Task: estimate the GGA-PBE result for a Mo(111) slab (slab thickness = 4.6 Å).
Answer: ⟨d_NN⟩ 2.470 Å, film thickness (nucleus to nucleus) 3.123 Å and shortest interatomic distance 2.408 Å

Task: estimate the GGA-PBEsol result for Au₅Nb₃ (Im3̄m) (remark: doubtful: the cell and its end members may not have kept one structure).
Answer: ΔE_mix vs. Im3̄m Nb and Im3̄m Au 136.8 meV per atom

Q: What does HSE give for double perovskite TaAlCa₂O₆?
A: The calculated E_g is 5.88 eV.

Q: What does r²SCAN+rVV10 give for Sr₂PI₂ (C2/m)?
A: The magnetic moment is 0.00 Bohr magnetons per atom.

Q: What does r²SCAN give for SrS₃ (Aea2)?
A: The mean atomic volume is 25.2 Å³ per atom.

Q: What does PBEsol+DMFT at 600 K give for CoLi₂SiO₄ (I4̄) (double counting: following, kelvin: 600)?
A: The percentage of magnetic-ion-derived states at the poorer edge of the DMFT gap E_g, reported as 0 if E_g is zero or set by a wide band is 85 % and the DMFT average long-lived local moment per Co atom is 2.9 μ_B.

Task: estimate the r²SCAN result for GaAlN2 (P3m1).
Answer: m_e* 0.25 m_e

Q: What does r²SCAN give for Nb₂CuKS₄ (R3m)?
A: The density is 4.75 g cm⁻³ and the cohesive energy is 4.85 eV/atom.